MgRuO4F [C2/m, no. 12] was studied in GGA-PBEsol, where its conventional cell volume (Z = 4) equals 430.5 Å³ and its volume per atom equals 15.38 Å³.

Within DFT-LDA, body-centered cubic vanadium is found to have a conventional cell volume of 25.20 Å³ and a number of atoms in the cell of 2.

Within vdW-DF-C09, ordered W0.8Mo0.2N [P-6m2, no. 187] is found to have a conventional cell volume of 101.8 Å³, a number of atoms in the cell of 10 and a volume per atom of 10.18 Å³.

Within r2SCANh, lithium thioantimonate (Li3SbS4) [Pmn21, no. 31] is found to have a conventional cell volume (16 atoms) of 349.8 Å³.

Ca5Ge2Po2 [I41/acd, no. 142] was studied in r2SCAN meta-GGA, where its conventional cell volume equals 2106 Å³, its number of atoms in the cell equals 72 and its volume per atom equals 29.25 Å³.

Rb2KNaCu2Sb2 [Pm] was studied in r2SCAN meta-GGA, where its conventional cell volume equals 261.4 Å³ and its number of atoms in the cell equals 8.

Within GGA-PBE, Cu2TlInSe4 [I-4, no. 82] is found to have a conventional cell volume of 416.7 Å³ and a number of atoms in the cell of 16.

Within r2SCAN meta-GGA, MgHfRhIn [P4mm] is found to have a conventional cell volume of 75.44 Å³, a number of atoms in the cell of 4 and a volume per atom of 18.86 Å³.

Pt2InF8 [C2/m, no. 12] was studied in r2SCAN+rVV10 (remark: doubtful: two programs disagree under rVV10), where its conventional cell volume (Z = 2) equals 306.4 Å³.

Within r2SCAN+rVV10, LiTiTe2 [P-3m1, no. 164] is found to have a conventional cell volume (4 atoms) of 94.24 Å³.

CsKZrF6 [P312, no. 149] was studied in PET-MAD-S 1.6 (machine-learned potential), where its conventional cell volume equals 207.6 Å³, its number of atoms in the cell equals 9 and its volume per atom equals 23.07 Å³.

K4ThS4 [C2/m, no. 12] was studied in SevenNet-l3i5+D3(BJ) (machine-learned potential), where its conventional cell volume equals 573.7 Å³ and its number of atoms in the cell equals 18.

Si4CGe3 [P3m1, no. 156] was studied in r2SCAN meta-GGA, where its conventional cell volume (8 atoms) equals 147.7 Å³ and its volume per atom equals 18.46 Å³.

Within DFT-LDA, KGaSiO4 [P63, no. 173] is found to have a conventional cell volume of 195.9 Å³, a number of atoms in the cell of 14 and a volume per atom of 13.99 Å³.

Within GGA-PBEsol, Cu3NbSeTe3 [R3m, no. 160] is found to have a conventional cell volume (hexagonal axes, Z = 3) of 583.8 Å³.

Within PBE+D3(BJ), NbSeSBr2 [Cm] is found to have a conventional cell volume (20 atoms) of 489.5 Å³.